DFT results

With MS2, we obtain for chromium aluminum carbide MAX phase a cell volume V of 89.68 Å³ and a number of formula units Z of 2.
Calculations on ScGaAl8N10 in Cm with PET-MAD-S 1.6 (machine-learned potential) yield a volume of the unit cell of 436.2 Å³, a number of formula units Z of 2 and a volume per atom of 10.90 Å³.
With DFT (PBE), we obtain for germanium diselenide in Fdd2, orthorhombic a cell volume (Z = 24) of 2455 Å³.
With PET-OMat-S (machine-learned potential), we obtain for Co₄Hf₃Ge₄ in Immm, orthorhombic a unit cell volume of 325.6 Å³, a number of formula units Z of 2 and a volume per atom of 14.80 Å³.
Calculations on Al₂NiTi in P4/mmm, tetragonal with PET-OMat-S (machine-learned potential) yield a volume of the conventional unit cell (4 atoms) of 56.10 Å³.
Calculations on Au₂AgPt₃Ca₃Sr₃ in C2, monoclinic with AM05 yield a unit cell volume (24 atoms) of 606.0 Å³.
Calculations on Ni3Sb in Pmmn with DFT (PBEsol) yield a unit cell volume of 99.20 Å³, a number of atoms in the cell of 8 and a volume per atom of 12.40 Å³.
Calculations on ZnSrOTe in P6₃mc, hexagonal with DFT (r2SCAN) yield a unit cell volume (8 atoms) of 187.3 Å³ and a volume per atom of 23.41 Å³.
Calculations on ZnCuMg₂O₄ in Amm2, orthorhombic with MACE-MPA-0 (machine-learned potential) yield a unit-cell volume of 203.9 Å³ and a number of formula units Z of 2.
With DFT (r2SCAN), we obtain for Na2PtC2 in P-3m1 a cell volume of 90.12 Å³, a number of formula units Z of 1 and a volume per atom of 18.02 Å³.
With PBEsol+D3(BJ), we obtain for Al₄Ga₄P₅As₃ in Pmm2, orthorhombic a cell volume V of 334.6 Å³, a number of formula units Z of 1 and a volume per atom of 20.91 Å³.
Calculations on Ir₃Ni in I4/mmm, tetragonal with DFT (r2SCAN) yield a cell volume (Z = 2) of 107.4 Å³.
Calculations on IrNb3Mo2Te8 in P1 with r2SCAN+rVV10 yield a conventional cell volume of 366.8 Å³ and a number of formula units Z of 1.
Calculations on Ga₇NP₃As₃ in R3m, rhombohedral with DFT (PBEsol) yield a cell volume V (hexagonal axes, Z = 3) of 836.3 Å³.
Calculations on Pb2HfZrO6 in P4mm with SevenNet-0 (machine-learned potential) yield a unit cell volume (10 atoms) of 148.8 Å³.
Calculations on TiMnO₄ in Cmmm, orthorhombic with r2SCAN+U yield a conventional cell volume of 118.4 Å³ and a number of formula units Z of 2.